Simulation summary

PBE0 predicts that C on Al's site next to Ti on Al's site in alpha-Al2O3 (R-3c) (remark: C_Al–Ti_Al(-1) has rearranged away from the named sites) has a binding energy (positive if they attract) (C_Al(-1) + Ti_Al(0) → C_Al–Ti_Al(-1)) of 1.25 eV.

HSE06 predicts that the vacancy-Mg pair (Va_{B}–Mg_{B}) in h-BN (remark: Mg_B–v_B(+1) can rearrange into a lower defect; Mg_B–v_B can rearrange into a lower defect; v_B can rearrange into a lower defect) has a binding energy (positive if they attract) (Mg_B(+1) + v_B(0) → Mg_B–v_B(+1)) of 3.28 eV.

HSE06 gives the H-Hf pair (Hᵢ–Hf_{Zr}) in monoclinic ZrO₂ (P2₁/c) a binding energy (positive if they attract) (Hf_Zr(0) + H_i(+1) → Hf_Zr–H_i(+1)) of 0.01 eV and a binding energy (positive if they attract) (Hf_Zr(0) + H_i(-1) → Hf_Zr–H_i(-1)) of 0.01 eV.

HSE06 gives F on O's site next to Si on Sc's site in cubic Sc2O3 (Ia-3) a binding energy (positive if they attract) (Fermi level at the host's own trapped hole's level) of 0.20 eV, a binding energy (positive if they attract) (Fermi level at mid-gap) of 0.20 eV, a binding energy (positive if they attract) (Fermi level at the conduction band's bottom) of 1.06 eV and a binding energy (positive if they attract) (between neutral defects) of 1.45 eV.

r2SCAN predicts that the Zn-Te pair (Zn_{Ga}–Te_{As}) in CuAu-I ordered InGaAs₂ (P4̄m2) (ordered alloy structure) has a binding energy (positive if they attract) (Te_As(+1) + Zn_Ga(-1) → Te_As–Zn_Ga(0)) of 0.42 eV.

HSE06 gives the Y-Y pair (Y_{La}–Y_{La}) in hexagonal La₂O₃ (remark: a level of Y_La(-1) may be missing) a binding energy (positive if they attract) (Y_La(-1) + Y_La(0) → Y_La–Y_La(-1)) of -0.02 eV.

PBE0 gives the N-S pair (Nᵢ–S_{O}) in monoclinic HfO₂ (remark: S_O–N_i(+1) can rearrange into a lower defect; S_O–N_i can rearrange into a lower defect; N_i can rearrange into a lower defect; a level of S_O–N_i may be missing) a binding energy (positive if they attract) (S_O(0) + N_i(+1) → S_O–N_i(+1)) of 1.17 eV.

HSE06 gives the Te-Te pair (Te_{Sb}–Te_{Sb}) in zinc blende GaSb a binding energy (positive if they attract) (Te_Sb(+1) + Te_Sb(+1) → Te_Sb–Te_Sb(+2)) of -0.22 eV.

PBE0 predicts that the Li-Ca pair (Li_{Al}–Ca_{Al}) in wurtzite AlN (remark: the host may rearrange around Ca_Al–Li_Al(+2)) has a binding energy (positive if they attract) (Ca_Al(+1) + Li_Al(+1) → Ca_Al–Li_Al(+2)) of 0.93 eV.

HSE06 gives the Be-Li pair (Beᵢ–Li_{Ga}) in alpha-GaN (remark: Li_Ga–Be_i(0) can rearrange into a lower defect; Li_Ga–Be_i(0) is lower with its parts further apart; Li_Ga–Be_i can rearrange into a lower defect) a binding energy (positive if they attract) (Fermi level at mid-gap) of 3.74 eV, a binding energy (positive if they attract) (Fermi level at the conduction band's bottom) of 3.74 eV and a binding energy (positive if they attract) (between neutral defects) of 8.38 eV.

HSE06 gives the Li-In pair (Liᵢ–In_{Ga}) in ZB GaAs a binding energy (positive if they attract) (Fermi level at the valence band's top) of 0.02 eV, a binding energy (positive if they attract) (Fermi level at mid-gap) of 0.02 eV, a binding energy (positive if they attract) (Fermi level at the conduction band's bottom) of 0.02 eV and a binding energy (positive if they attract) (between neutral defects) of 0.02 eV.

HSE06 predicts that the Ti-Mg pair (Ti_{Si}–Mg_{Si}) in 4H-SiC has a binding energy (positive if they attract) (Fermi level at the valence band's top) of -0.05 eV, a binding energy (positive if they attract) (Fermi level at mid-gap) of 0.21 eV, a binding energy (positive if they attract) (Fermi level at the conduction band's bottom) of 0.09 eV and a binding energy (positive if they attract) (between neutral defects) of 0.10 eV.